Simulation summary

ThHf5N8 in P4332, (100)-oriented surface | DFT-r2SCAN | surface ionization energy: 4.2 eV